Formula & Symmetry & Theory & Electron density-of-states effective mass [m_0] & Nc at 300 K [per cm³] & Energy distance from the lowest conduction band to the next [eV] & Hole effective mass [m_0] & mdh* [m_0] & Effective density of states in the valence band at 300 K [per cm³] \\
\hline
GaSr2AsSe5 & Cmc21 & r²SCAN+rVV10 & 0.96 & 2.4e+19 & 0.00 & 0.53 & 1.5 & 4.4e+19 \\